First-principles data

PBE+D3 run on In2GaAs3 in I-4m2 finished: volume of the unit cell = 329.4 Å³, number of formula units Z = 2
DFT-r2SCAN run on Gd3ErTi4O14 in R-3m finished: unit cell volume (hexagonal axes, 66 atoms) = 782.1 Å³
PBE+D3 run on orthorhombic CuTe finished: unit cell volume (4 atoms) = 85.24 Å³, volume per atom = 21.31 Å³
MACE-MPA-0 (machine-learned potential) run on monoclinic As₂O₇Zn₂ in C2/c finished: unit cell volume = 580.5 Å³, number of atoms in the cell = 44
DFT-r2SCAN run on trigonal SeTe₂Zn₃ in P3m1 finished: cell volume = 319.2 Å³, number of atoms in the cell = 12, volume per atom = 26.60 Å³
PET-OMat-S (machine-learned potential) run on monoclinic Na₅S₂Se₂Y in P2₁ finished: unit cell volume (20 atoms) = 526.4 Å³
DFT-r2SCAN run on trigonal C₂Hg₂NTi₄ in P3̄m1 finished: cell volume V = 119.0 Å³, number of atoms in the cell = 9
MACE-MPA-0 (machine-learned potential) run on cubic C₃OTi₄ in Pm3̄m finished: volume of the conventional unit cell = 80.15 Å³, number of formula units Z = 1
DFT-PBEsol run on zinc-blende CdTe finished: volume of the unit cell = 273.8 Å³, number of formula units Z = 4, volume per atom = 34.23 Å³
r²SCAN+rVV10 run on empressite (AgTe) finished: unit cell volume (Z = 16) = 828.8 Å³, volume per atom = 25.90 Å³
PET-MAD-S 1.6+D3(BJ) (machine-learned potential) run on monoclinic F₈SrY₂ in C2/m finished: cell volume V = 287.9 Å³, number of formula units Z = 2, volume per atom = 13.09 Å³
DFT-PBE run on rhombohedral AlHO₂ in R3̄m finished: volume of the conventional unit cell (hexagonal axes) = 94.32 Å³, number of atoms in the cell = 12